Simulation summary

r²SCAN+rVV10 run on MgPt(CN)6 (Fm-3m) finished: magnetic moment = 0.00 μB per formula unit
r²SCAN+U run on trigonal MnSb2O6 (P321, trigonal) finished: magnetic moment = 0.00 μB per formula unit
r²SCAN+rVV10 run on monoclinic Cs2InGaTe4 (Cc, monoclinic) finished: magnetic moment = 0.00 μB per formula unit
r²SCAN+rVV10 run on orthorhombic HfBi (Cmcm, orthorhombic) finished: magnetic moment = 0.00 μB per formula unit
r²SCAN+rVV10 run on Pt2Bi (P63/mmc) finished: magnetic moment = 0.00 μB per formula unit
hybrid DFT (HSE06) run on rhombohedral LiAcTeF2 (R-3m, rhombohedral) finished: magnetic moment = 0.00 μB per formula unit
DFT (r2SCAN) run on Sc6MnNi (Fm-3m) finished: magnetic moment = 0.57 μB per formula unit
DFT (r2SCAN) run on orthorhombic SrIrPt (Imma, orthorhombic) finished: magnetic moment = 0.14 μB per formula unit
MVS run on Sr2LuRuO6 (P4/mmm) (remark: not the ground state) finished: magnetic moment = 2.85 μB per formula unit
DFT (LDA) run on trigonal VPtS3Se (P3m1, trigonal) (remark: another spin order may be lower) finished: magnetic moment = 0.88 μB per formula unit
DFT (PBEsol) run on cubic Ni2ZnGe (Fm-3m, cubic) finished: magnetic moment = 0.00 μB per formula unit
DFT (r2SCAN) run on monoclinic Nb20Ir3Ga7 (Pm, monoclinic) finished: magnetic moment = 0.00 μB per formula unit